Computed values

monoclinic ordered Ta$_{0.5}$Nb$_{2.5}$C$_2$ [No. 12] by r2SCAN meta-GGA → mean imaginary part of the interband dielectric function from 800 to 2500 nm 35
orthorhombic LiTl$_2$SnBr$_5$ [No. 36] by r²SCAN+rVV10 → calculated smallest valence-to-conduction band separation at the same k-point 2.64 eV, calculated fundamental gap including spin–orbit effects 2.31 eV
La2MgZn3Ge4 [P-4m2] by r2SCAN meta-GGA → ε$_1$ at 633 nm 5.3, ε″(633 nm) 25
trigonal Rb$_3$Gd(PO$_4$)$_2$ [No. 164] by HSE06 hybrid DFT → calculated smallest valence-to-conduction band separation at the same k-point 6.55 eV